DFT results

Crystal, Space group, System, Functional, Remark, Result
MnS2, P-3m1, at 600 K, r²SCAN+rVV10, -, lattice thermal conductivity (kL) 17 W/m·K; isotopically pure lattice thermal conductivity 17 W/m·K; lattice thermal conductivity at a crystallite size of 100 nm 12 W/m·K; lattice thermal diffusivity (D_lat) 7.7 mm²/s; ρc_v 2.20 MJ/(m³ K); heat-capacity-weighted mean anharmonic linewidth relative to frequency (%) 0.96
Ba3SiS5, "I4/mcm, #140", calculated at 300 K, r²SCAN+rVV10, -, lattice thermal conductivity (kL) 0.94 W/m·K; isotopically pure lattice thermal conductivity 0.96 W/m·K; lattice thermal conductivity at a crystallite size of 100 nm 0.81 W/m·K; lattice thermal diffusivity (D_lat) 0.66 mm²/s; ρc_v 1.42 MJ/(m³ K); heat-capacity-weighted mean anharmonic linewidth relative to frequency (%) 3.8
rhodium orthovanadate, "Cmcm, #63", calculated at 600 K, r2SCAN, -, lattice thermal conductivity along the a axis 13 W/m·K; phonon thermal conductivity along b 12 W/m·K; lattice thermal conductivity along the c axis 19 W/m·K
InGa2Sb3, "Cc, #9", calculated at 300 K, r²SCAN+rVV10, -, lattice thermal conductivity along the a axis 14 W/m·K; phonon thermal conductivity along b 12 W/m·K; lattice thermal conductivity along the c axis 13 W/m·K
Ba2MnTeO6, "Fm-3m, #225", calculated at 600 K, r²SCAN+U, -, lattice thermal conductivity (kL) 2.8 W/m·K; isotopically pure lattice thermal conductivity 2.8 W/m·K; lattice thermal conductivity at a crystallite size of 100 nm 2.3 W/m·K; lattice thermal diffusivity (D_lat) 0.99 mm²/s; ρc_v 2.81 MJ/(m³ K); heat-capacity-weighted mean anharmonic linewidth relative to frequency (%) 3.6
Ca5MnSe6, "C2/m, #12", calculated at 600 K, r²SCAN+rVV10, -, lattice thermal conductivity along the a axis 2.1 W/m·K; phonon thermal conductivity along b 2.1 W/m·K; lattice thermal conductivity along the c axis 2.2 W/m·K
zinc aluminum sulfide, "Fd-3m, #227", calculated at 300 K, r2SCAN, -, lattice thermal conductivity (kL) 12 W/m·K; isotopically pure lattice thermal conductivity 12 W/m·K; lattice thermal conductivity at a crystallite size of 100 nm 5.9 W/m·K; lattice thermal diffusivity (D_lat) 5.9 mm²/s; ρc_v 2.00 MJ/(m³ K); heat-capacity-weighted mean anharmonic linewidth relative to frequency (%) 1.4
Sc2GeTe4, "C2/m, #12", calculated at 300 K, r²SCAN+rVV10, -, lattice thermal conductivity along the a axis 1.1 W/m·K; phonon thermal conductivity along b 1.4 W/m·K; lattice thermal conductivity along the c axis 1.1 W/m·K
SrAuScS3, P21/m, at 600 K, r2SCAN, "metallic, and in good metals electrons carry most of the heat; the lattice part leaves out scattering by electrons, so may be too high", lattice thermal conductivity along the a axis 0.61 W/m·K; phonon thermal conductivity along b 2.1 W/m·K; lattice thermal conductivity along the c axis 0.50 W/m·K
MgRuSbO6, "P42nm, #102", calculated at 300 K, r2SCAN, -, lattice thermal conductivity (kL) 22 W/m·K; isotopically pure lattice thermal conductivity 22 W/m·K; lattice thermal conductivity at a crystallite size of 100 nm 11 W/m·K; lattice thermal diffusivity (D_lat) 7.9 mm²/s; ρc_v 2.74 MJ/(m³ K); heat-capacity-weighted mean anharmonic linewidth relative to frequency (%) 0.94
Hg3BeTe4, "I-42m, #121", calculated at 300 K, r²SCAN+rVV10, -, lattice thermal conductivity along the a axis 0.69 W/m·K; phonon thermal conductivity along b 0.69 W/m·K; lattice thermal conductivity along the c axis 0.60 W/m·K
Mg2ZnO3, "Cc, #9", calculated at 300 K, r2SCAN, -, lattice thermal conductivity (kL) 27 W/m·K; isotopically pure lattice thermal conductivity 29 W/m·K; lattice thermal conductivity at a crystallite size of 100 nm 14 W/m·K; lattice thermal diffusivity (D_lat) 10 mm²/s; ρc_v 2.62 MJ/(m³ K); heat-capacity-weighted mean anharmonic linewidth relative to frequency (%) 0.68